According to r2SCAN meta-GGA, the Sr-Ca-Cu compound SrCa$_3$Cu$_2$ [#38] has a volume of the unit cell (12 atoms) of 382.8 Å³.
According to r2SCAN+D3(BJ), HfSn$_3$TeS$_7$ [#6] has a volume of the unit cell (Z = 1) of 292.4 Å³.
According to r2SCAN+D4, GaPH$_3$I$_3$ [#146] has a volume of the conventional unit cell (hexagonal axes) of 669.1 Å³ and a number of formula units Z of 3.
At the DFT (PBEsol) level, NbVRu [I4mm] shows a volume of the unit cell (Z = 2) of 87.64 Å³.
According to r2SCAN meta-GGA, the Zr-Au-Al compound Zr$_3$Au$_2$Al [#227] has a cell volume V (96 atoms) of 1889 Å³ and a volume per atom of 19.68 Å³.
According to DFT-LDA, SiGe$_3$ [#115] has a cell volume V of 86.41 Å³ and a number of atoms in the cell of 4.
According to r2SCAN meta-GGA, LiGdCu$_8$Mg$_2$Si$_4$Te$_4$Se$_{12}$ [#6] has a cell volume V (32 atoms) of 744.0 Å³.
At the HSE06 hybrid DFT level, the rubidium vanadium manganese fluoride Rb$_2$VMnF$_6$ [#225] shows a conventional cell volume (Z = 4) of 604.8 Å³ and a volume per atom of 15.12 Å³.
At the DFT-LDA level, the barium lead zirconium oxide BaPbZr$_2$O$_6$ [#123] shows a volume of the unit cell (10 atoms) of 141.7 Å³.
According to DFT-LDA, GeBiGaTe$_4$ [#3] has a cell volume V of 431.9 Å³ and a number of atoms in the cell of 14.
At the DFT-LDA level, the Ta-Ga compound TaGa$_3$ [#139] shows a unit cell volume (8 atoms) of 120.0 Å³ and a volume per atom of 15.00 Å³.
According to MACE-MPA-0 (machine-learned potential), Sc2SbSe [R-3m] has a cell volume V (hexagonal axes) of 275.7 Å³ and a number of formula units Z of 3.
At the MS1 level, the Co-Ta compound CoTa [#221] (remark: not the ground state) shows a unit cell volume (2 atoms) of 28.66 Å³.
At the r2SCAN+rVV10 level, HgIn2Se2 [R-3m] shows a cell volume (hexagonal axes) of 461.7 Å³, a number of formula units Z of 3 and a volume per atom of 30.78 Å³.
According to PET-MAD-S 1.6 (machine-learned potential), the scandium gold silicide ScAuSi [#187] has a cell volume (6 atoms) of 106.3 Å³.
According to r2SCAN+D3(BJ), AlB$_2$N$_3$ [#187] has a cell volume of 131.2 Å³ and a number of atoms in the cell of 12.